{"compound": "monoclinic strontium tellurate (SrTeO4)", "space_group": "P2_1/c", "system": "(0 1 1) surface", "method": "r2SCAN+rVV10", "γ_surf [J m-2]": 0.81}
{"compound": "orthorhombic NiTi2O5", "space_group": "Cmcm", "system": "(1 1 0) surface", "method": "r2SCAN+U", "γ_surf [J m-2]": 0.81}
{"compound": "stephanite (Ag5SbS4)", "system": "(1 0 0) surface", "method": "r2SCAN+rVV10", "γ_surf [J m-2]": 0.47}
{"compound": "CsCl-type MgPd", "system": "(1 1 1) surface", "method": "r²SCAN", "γ_surf [J m-2]": 1.41}
{"compound": "TaCo4Al5", "space_group": "P4/mmm", "system": "(101) surface, 11.1 Å film", "method": "HSE06", "remark": "doubtful: it includes the strain energy of another functional's geometry", "γ_surf [J m-2]": 3.03}
{"compound": "monoclinic RuGe2", "space_group": "C2/m", "system": "(1 1 0) surface", "method": "r²SCAN", "γ_surf [J m-2]": 1.31}
{"compound": "monoclinic phosphorus trioxide (P2O3)", "space_group": "P2_1", "system": "(1 0 -5) surface", "method": "r2SCAN+rVV10", "remark": "may be polar", "γ_surf [J m-2]": 0.59}
{"compound": "orthorhombic Pd3Te2", "space_group": "Cmcm", "system": "(0 0 1) surface, a half layer of PdTe termination above Pd", "method": "r²SCAN", "γ_surf [J m-2]": 0.77}